Computed values

## Ru2Co3PtAl2 in Pmmm
r2SCAN results
conventional cell volume (8 atoms): 99.19 Å³

## WMoRuCu in Pmm2
SG4 results
conventional cell volume (4 atoms): 56.00 Å³

## chalcopyrite BeSiAs2
PET-OMAD-S (machine-learned potential) results
unit cell volume (Z = 4): 300.8 Å³

## nitrogen(IV) oxide in No. 2
r2SCAN+D3(BJ) results
conventional cell volume: 77.46 Å³
number of formula units Z: 2

## monoclinic HfO2 in P21/c
PET-MAD-S 1.6 (machine-learned potential) results
volume of the conventional unit cell (Z = 4): 138.8 Å³

## HgNiTi2O6 in No. 148
r2SCAN+U results
cell volume V (hexagonal axes, Z = 6): 675.0 Å³

## Au2Rh2Ge2Se5S3 in No. 8
r2SCAN results
volume of the conventional unit cell: 571.2 Å³
number of formula units Z: 2

## fergusonite LuNbO4 in C2/c
r2SCAN results
unit-cell volume (Z = 4): 284.6 Å³

## RbLaHf2O6 in P4/mmm
PBEsol results
volume of the conventional unit cell (Z = 1): 137.0 Å³
volume per atom: 13.70 Å³

## IrRu in No. 141
r2SCAN results
cell volume: 110.8 Å³
number of formula units Z: 4

## MnNiPdSe6 in No. 149
r2SCAN+rVV10 results
remark: not the ground state
volume of the conventional unit cell: 177.5 Å³
number of formula units Z: 1
volume per atom: 19.72 Å³

## Co3RuNi4Si4 in P-1
PBEsol results
conventional cell volume (24 atoms): 259.9 Å³
volume per atom: 10.83 Å³

## YbO(OH) in Pnma
r2SCAN results
volume of the conventional unit cell: 184.0 Å³
number of atoms in the cell: 16
volume per atom: 11.50 Å³

## ScMo4 in No. 87
r2SCAN results
conventional cell volume (Z = 2): 164.3 Å³

## Ca4Au3Al in No. 25
r2SCAN results
volume of the conventional unit cell (8 atoms): 207.0 Å³

## 3R-copper aluminum dioxide
PBEsol results
unit-cell volume (hexagonal axes, Z = 3): 120.3 Å³
volume per atom: 10.02 Å³